crystal & space group & method & result \\
\hline
SrCu$_{3}$Si & #74 & r2SCAN & minimum Cu–Si interatomic distance 2.34 angstrom; minimum Sr–Cu interatomic distance 3.07 angstrom \\
SrAg$_{7}$F$_{12}$ & #8 & r2SCAN & minimum Ag–F interatomic distance 2.10 angstrom; minimum Sr–F interatomic distance 2.50 angstrom \\
Mg6Sn3Bi & Cmc21 & r2SCAN & minimum Mg–Sn interatomic distance 2.77 angstrom; minimum Mg–Bi interatomic distance 2.88 angstrom \\
Ce(AsO4)Cl & C2/m & r2SCAN & minimum As–O interatomic distance 1.66 angstrom; minimum Ce–O interatomic distance 2.20 angstrom; minimum Ce–Cl interatomic distance 2.79 angstrom \\
NbCo$_{2}$Ni & #123 & r2SCAN & minimum Co–Ni interatomic distance 2.55 angstrom; minimum Nb–Co interatomic distance 2.55 angstrom \\
GdRuC2 & Cmcm & r2SCAN & C–C nearest-neighbor distance 1.37 angstrom; minimum Ru–C interatomic distance 2.14 angstrom; minimum Gd–C interatomic distance 2.58 angstrom \\
SeOCl2 & P21/c & r²SCAN+rVV10 & minimum Se–O interatomic distance 1.62 angstrom; minimum Se–Cl interatomic distance 2.21 angstrom \\
SrAlH$_{5}$ & #57 & r2SCAN & minimum Al–H interatomic distance 1.64 angstrom; minimum Sr–H interatomic distance 2.40 angstrom \\
CrB-type PrGa & - & r2SCAN & Ga–Ga nearest-neighbor distance 2.62 angstrom; minimum Pr–Ga interatomic distance 3.19 angstrom \\
HfFe$_{3}$Zn$_{9}$ & #12 & r2SCAN & minimum Fe–Zn interatomic distance 2.47 angstrom; Zn–Zn nearest-neighbor distance 2.49 angstrom; minimum Hf–Zn interatomic distance 2.91 angstrom \\
Sr$_{2}$Pt$_{4}$AuGe$_{3}$ & #115 & r2SCAN & minimum Pt–Ge interatomic distance 2.42 angstrom; minimum Pt–Au interatomic distance 2.66 angstrom; minimum Sr–Pt interatomic distance 3.32 angstrom \\
Na$_{2}$Co(PO$_{4}$)F & #60 & r²SCAN+U & minimum P–O interatomic distance 1.52 angstrom; minimum Co–O interatomic distance 2.05 angstrom; minimum Co–F interatomic distance 2.08 angstrom; minimum Na–O interatomic distance 2.28 angstrom; minimum Na–F interatomic distance 2.31 angstrom \\
Zr$_{3}$Co$_{2}$Zn$_{3}$ & #189 & r2SCAN & minimum Zr–Co interatomic distance 2.63 angstrom; Zn–Zn nearest-neighbor distance 2.72 angstrom \\
La$_{3}$Pt$_{8}$Ge$_{3}$ & #12 & r2SCAN & minimum Pt–Ge interatomic distance 2.45 angstrom; minimum La–Pt interatomic distance 2.93 angstrom \\
C$_{15}$H$_{10}$BrHgI$_{2}$N$_{3}$O & #11 & r²SCAN+rVV10 & minimum N–H interatomic distance 1.01 angstrom; minimum C–H interatomic distance 1.08 angstrom; minimum C–O interatomic distance 1.22 angstrom; minimum C–N interatomic distance 1.32 angstrom; C–C nearest-neighbor distance 1.37 angstrom; minimum C–Br interatomic distance 1.91 angstrom \\
Y$_{4}$RuSb & #15 & r2SCAN & minimum Y–Ru interatomic distance 2.82 angstrom; minimum Y–Sb interatomic distance 3.20 angstrom \\
KCa3RhO6 & R-3c & r2SCAN & minimum Rh–O interatomic distance 1.98 angstrom; minimum Ca–O interatomic distance 2.38 angstrom; minimum K–O interatomic distance 2.54 angstrom \\
Ta$_{2}$NbMo & #123 & r2SCAN & minimum Ta–Mo interatomic distance 2.78 angstrom; minimum Ta–Nb interatomic distance 2.86 angstrom \\
Ba$_{2}$Ir$_{4}$Si$_{5}$ & #63 & r2SCAN & minimum Ir–Si interatomic distance 2.32 angstrom; minimum Ba–Si interatomic distance 3.32 angstrom \\
Ca$_{2}$AuBi & #123 & r²SCAN+rVV10 & minimum Ca–Au interatomic distance 3.26 angstrom; minimum Ca–Bi interatomic distance 3.26 angstrom \\
KCuThS$_{3}$ & #63 & r2SCAN & minimum Cu–S interatomic distance 2.31 angstrom; minimum Th–S interatomic distance 2.79 angstrom; minimum K–S interatomic distance 3.23 angstrom \\
Li$_{3}$InN$_{2}$ & #206 & r2SCAN & minimum Li–N interatomic distance 2.04 angstrom; minimum In–N interatomic distance 2.17 angstrom \\
NaZnAlF$_{6}$ & #163 & r2SCAN & minimum Al–F interatomic distance 1.81 angstrom; minimum Zn–F interatomic distance 2.03 angstrom; minimum Na–F interatomic distance 2.32 angstrom \\
Sc$_{8}$Ru$_{2}$Au & #44 & r2SCAN & minimum Sc–Ru interatomic distance 2.57 angstrom; minimum Sc–Au interatomic distance 2.68 angstrom \\